Computed values

Sr$_2$SBr$_2$ (P$\bar{3}$m1, trigonal)
functional: r2SCAN+rVV10
net spin moment: 0.00 μB/atom